| formula | space group | system | theory | remark | result | measured |
|---|---|---|---|---|---|---|
| InP | - | diffusion of interstitial oxygen, q = 0 | DFT-HSE06 | - | migration barrier for 3D percolation 2.48 eV | - |
| smithsonite (ZnCO3) | - | substitutional fluorine on the oxygen site (FO) | r2SCAN with HSE06 band edges | - | zero-phonon line for hole capture in charge state 0 3.93 eV; reorganisation energy λ for hole capture by a centre of charge 0 2.62 eV; avg. phonon energy (h⁺ capture at q = 0) 71 meV; lower-bound estimate of the Huang–Rhys parameter S for hole trapping in charge state 0 37.0; Eem (radiative h⁺ capture, initial charge 0) 1.32 eV | - |
| ordered Mg0.5Zn0.5O | P3m1 | - | DFT-PBEsol | - | mean atomic volume 11.9 Å³ per atom | - |
| ZrSiO4 | I41/amd | diffusion of interstitial lanthanum, zircon-type, q = +3 | DFT-r2SCAN | In r2SCAN a form with the displaced host atom further from the guest, or the host further rearranged, lies up to 0.2 eV below the lowest compact form | barrier to migration in the [0 0 1] direction 1.76 eV; upper bound on the 3D migration barrier 2.32 eV | - |
| SrY3Al8 | P3m1 | - | DFT-r2SCAN | - | DOS at the Fermi level 0.59 per eV per atom | - |
| cubic perovskite BaZrO3 | - | - | r2SCAN with independent particles and HSE06's gap, where absorption reaches 1 per μm | by direct transitions alone, 0.31 eV above the indirect gap | threshold energy hν for an absorption coefficient of 1 per micron 5.00 eV | - |
| AlN | - | ruthenium in an interstitial position (Ru_i) | DD-RSH-CAM | - | (3+/2+) triple donor level above the valence band 0.90 eV; (3+/2+) triple donor level below the conduction band 5.57 eV; (2+/+) double donor level above the valence band 4.00 eV; (2+/+) double donor level below the conduction band 2.47 eV; (−/2−) double acceptor level above the valence band 5.67 eV; (−/2−) double acceptor level below the conduction band 0.80 eV | - |
| ordered Rb0.4Li0.6Br | C2/m | - | r2SCAN+rVV10 | - | E_hull 1 meV atom⁻¹; crystal binding energy relative to isolated atoms 3.23 eV atom⁻¹; crystal density 3.50 g/cm^3 | - |
| Cu2BeSiSe4 | I-42m | silicon on the beryllium site (SiBe) | DFT-HSE06 | further charges may be stable | (2+/0) transition level above the valence band 0.60 eV; (2+/0) transition level below the conduction band 1.10 eV; (0/−) acceptor level above the valence band 1.56 eV; (0/−) acceptor level below the conduction band 0.14 eV | - |
| YZrAs2 | P4/mmm | - | DFT-r2SCAN | - | per-atom electron population of the occupied Y(4d) states 2.1; per-atom electron population of the occupied Zr(4d) states 2.9; centre of gravity of the occupied Zr 4d states with respect to the Fermi energy -3.11 eV; per-atom electron population of the occupied As(4s) states 1.5; centre of gravity of the occupied As 4s states with respect to the Fermi energy -11.49 eV; per-atom electron population of the occupied As(4p) states 3.9 | - |
| InGeWO6 | P42nm | at 300 K | r2SCAN+U | - | lattice thermal conductivity along the a axis within a single 100 nm grain 9.1 W m⁻¹ K⁻¹; intragranular κ_lat along the b axis (grain size 100 nm) 9.1 W m⁻¹ K⁻¹; intragranular κ_lat along the c axis (grain size 100 nm) 8.0 W m⁻¹ K⁻¹ | - |
| SrLaCuTe2Se | Cmcm | - | r2SCAN+rVV10 and r2SCAN | - | Fröhlich coupling constant α for electrons 1.32; stabilisation energy of the electron polaron 26 meV; polaronic electron mass 0.80 m_0; Frohlich coupling strength for holes 1.32; hole polaron binding energy 27 meV; hole polaron effective mass 0.80 m_0 | - |
| TaNb6In | Pm-3 | - | DFT-PBEsol | - | lowest zone-center optical phonon frequency (negative if imaginary) 88.87 1/cm; electron-phonon coupling strength λ 0.451; electronic mean free path ℓ at 300 K 2.711 nm | - |
| C8H7KO2S | P21/c | substitutional fluorine on the oxygen site (FO), site 4e at 0.1 0.06 0.66 | r2SCAN+rVV10 with HSE06 band edges | further charges may be stable | zero-phonon line (ZPL) for electron capture at q = +1 2.87 eV; dFC (electron capture, initial charge state +1) 0.60 eV; ⟨ħω⟩ (e⁻ capture, initial q = +1) 68 meV; lower limit of the Huang-Rhys parameter for electron capture at q = +1 8.8; classical CC-diagram barrier to nonradiative electron trapping by a defect of charge +1 2.15 eV; Eem (radiative e⁻ capture, initial charge +1) 2.27 eV | - |
| Ba4HfS6 | R-3c | at 600 K | r2SCAN+rVV10 | - | phonon frequency below which 50% of the heat is carried 33 1/cm; phonon frequency below which 90% of the heat is carried 96 1/cm | - |
| BaScSe2F | P4/mmm | at 600 K | DFT-r2SCAN | - | third-order anharmonic force in classically sampled thermal configurations as a percent of the harmonic force 26; percentage share of four-phonon interactions in the scattering of heat-conducting phonons 21; tunnelling contribution as a percentage of thermal conductivity 11 | - |
| LaCuGe | I41md | - | DFT-r2SCAN | - | ε″ (interband, 0.5 eV) 24; ε″ (interband, 0.75 eV) 30; ε″ (interband, 1 eV) 38; ε″ (interband, 1.25 eV) 30; ε″ (interband, 1.5 eV) 17; ε″ (interband, 2 eV) 16 | - |
| FeVO4 | I-4 | - | DFT-HSE06 | - | computed electronic band gap 3.91 eV | FeVO4 (phase I, P-1): band gap 2.1 eV |
| wurtz-stannite Cu2ZnSiS4(010)/post-perovskite CaPtO3(010) | - | - | r2SCAN+rVV10 | - | shortest interfacial contact distance 3.06 Å; dipole-induced potential shift at the interface 1.42 eV | - |
| MnPdAuZn | I-4m2 | - | DFT-r2SCAN | - | per-atom electron population of the occupied Zn(3d) states 10; centre of gravity of the occupied Zn 3d states with respect to the Fermi energy -7.56 eV | - |
| In5As3S3 | Pmm2 | at 600 K | r2SCAN+rVV10 | - | third-order anharmonic force in classically sampled thermal configurations as a percent of the harmonic force 27; percentage share of four-phonon interactions in the scattering of heat-conducting phonons 41; tunnelling contribution as a percentage of thermal conductivity 8 | - |
| GaF3 | R-3c | on the r2SCAN structure | DFT-HSE06 | - | computed electronic band gap 7.75 eV | band gap 9.8 eV |
| Si | C2/m | (110) surface, 10.8 Å film, hydrogen-capped | r2SCAN+rVV10 | - | surface energy referenced to the bulk and molecular H2 0.171 J/m^2 | - |
| La2AgAuSn2 | P3m1 | - | DFT-r2SCAN | - | small-sphere absorption in water over the 400–700 nm range 16 μm²/μm³; small-sphere absorption in water over the 700–1350 nm range 2.3 μm²/μm³ | - |
| FePd4Au | Pmmm | spins parallel | DFT-r2SCAN | - | maximum site-projected spin moment 3.518 μ_B | - |
| zinc-blende GaP | F-43m | P vacancy, in the growth that favours it most | r2SCAN with HSE06 band edges | further charges may be stable | E_form at the VBM (q = +1) 1.76 eV; E_form at the VBM (q = 0) 2.95 eV; E_form at the VBM (q = -1) 4.31 eV; E_form at the VBM (q = -2) 6.01 eV; E_form at the VBM (q = -3) 8.09 eV | - |
| ordered BaTeSe0.5S0.5 | P1 | - | DFT-r2SCAN | - | computed smallest valence-to-conduction band gap at the same k-point 0.821 eV | - |
| BaMnSn2Br8 | P-1 | - | DFT-HSE06 | - | largest absolute integrated magnetization in any Mn atomic sphere 4.54 μ_B | - |
| Ti6Sn2C | Fm-3m | - | DFT-r2SCAN | - | Drude plasma frequency 1.42 eV; √⟨v_F²⟩ 2.15 ×10⁵ m/s; ρλ 55.0 ×10⁻¹⁶ Ω m² | - |
| La3AgC | C2/m | - | DFT-r2SCAN | - | elastic shear modulus 15.7 GPa; Young's modulus 41.7 GPa; Poisson's ratio 0.33; crystal density 6.44 g/cm^3; bulk modulus (K) 39.7 GPa; universal anisotropy 0.79 | - |
| BaMnSbF | P4/nmm | - | PBEsol+U | - | high-frequency dielectric constant 7.60; ionic dielectric constant ε_ion 7.23; index of refraction 2.76; birefringence Δn 0.589; R (below Eg) 0.219; electronic polarizability 16.0 Å³ per formula unit | - |
| CeLi2Zn3 | P6/mmm | - | DFT (LDA) | - | magnetization M 0.15 μ_B/atom | - |